First-principles data

Bi4InCuBa4 (P2_1/c) by DFT-r2SCAN => volume 38.7 Å³/atom
MoW5 (Cmmm) by DFT-HSE06 => volume 15.7 Å³/atom
AlSc2N (P6_3/mmc) by DFT-HSE06 => volume 16.1 Å³/atom
AgSbSe (Pnma), +0.8% [001] uniaxial strain by DFT-HSE06 => volume 29.8 Å³/atom
Mn4RbO8 (C2/m) by r²SCAN+U => volume 11.0 Å³/atom
NiLaCa (Cmcm) by vdW-DF-cx => volume 27.6 Å³/atom
EuLiO2 (Pnma) by DFT-PBEsol => volume 12.9 Å³/atom
PuRbTeBr2 (Cmcm) by r²SCAN+rVV10 => volume 37.2 Å³/atom
Sn3Cd5 (P4/mmm) by DFT-PBEsol => volume 23.3 Å³/atom
Al6Mg4OS12 (I-43m) by DFT-r2SCAN => volume 22.6 Å³/atom
LaSnO (P4/nmm) by DFT-r2SCAN => volume 23.5 Å³/atom
ZnRhHfSc (P4mm) by r²SCAN+SOC => volume 17.6 Å³/atom